Simulation summary

## YFeAsO$_{6}$ [P$\bar{1}$, No. 2]
r²SCAN+U+rVV10 results
cell volume V (Z = 8): 841.7 Å³